First-principles data

1. ordered Mg0.2Cd0.8Se (I-4): TPSSh theoretical band gap 1.8 eV
2. CsIrGe (P4/nmm): HSE06 hybrid DFT theoretical band gap 0.0 eV
3. Ca2Ag2PbSn3 (Cm), at 0.5 GPa: HSE06 hybrid DFT theoretical band gap 0.0 eV
4. RhAuIn4, (101) surface slab, approx. thickness: 7 Å, orientation: {111} (parent cubic basis): HISS+SOC theoretical band gap 0.0 eV
5. CsRb3H4Po4 (Imm2): WC theoretical band gap 0.0 eV
6. SnN2F2 (Cm): r2SCAN+rVV10 theoretical band gap 3.2 eV
7. CaMn2O6 (C2/m): HSE06 hybrid DFT theoretical band gap 1.8 eV
8. Si2CGe(010) (C2/m), 5.3-Å-thick slab: HSE06 hybrid DFT theoretical band gap 0.0 eV
9. ordered Mg0.75Zn1.25Ge (P-43m): DFT-LDA theoretical band gap 0.0 eV
10. ZrAg6Al (P4/mmm): HSE06 hybrid DFT theoretical band gap 0.0 eV
11. CuZn2AlSe4 (I-42m): HSE06 hybrid DFT theoretical band gap 2.2 eV
12. Sc5SbTe4 (Immm): HSE06 hybrid DFT theoretical band gap 0.0 eV
13. ScNi (Pm-3m): HSE06 hybrid DFT theoretical band gap 0.0 eV
14. Pd8Ga6SnGe (R3), -0.5% (0001) biaxial strain: r2SCAN meta-GGA theoretical band gap 0.0 eV
15. Cu7FeSn4Se4S8 (P1): HSE06 hybrid DFT theoretical band gap 0.5 eV
16. RaSrNb4N8 (P-31m): HSE06 hybrid DFT theoretical band gap 3.3 eV